DFT results

Compound & Symmetry & System & Theory & Frequency ω at which the normalized cumulative κ$_L$ of 100 nm grains reaches 50% [cm^-1] & Frequency ω at which the normalized cumulative κ$_L$ of 100 nm grains reaches 90% [cm^-1] \\
\hline
LuNbO$_4$ & P2/c & at a temperature of 300 K & r²SCAN & 86 & 365 \\
Zn$_2$Sn$_2$As$_3$P & C2 & at a temperature of 300 K & r2SCAN+rVV10 & 57 & 120 \\
Na$_2$PtO$_2$ & Immm & at a temperature of 300 K & r²SCAN & 112 & 221 \\
NaLiNb2Se4 & P-3m1 & at 600 K & r²SCAN & 98 & 138 \\
PdCrO$_4$ & Cmmm & at a temperature of 300 K & r²SCAN & 166 & 307 \\
Cs$_2$Pd$_3$S$_4$ & Fmmm & at a temperature of 600 K & r2SCAN+rVV10 & 82 & 143 \\
NaGaSi2O6 & C2/c & at 600 K & r²SCAN & 104 & 540 \\
ZnMn$_2$GeO$_6$ & R3 & at a temperature of 600 K & r2SCAN+U & 76 & 244 \\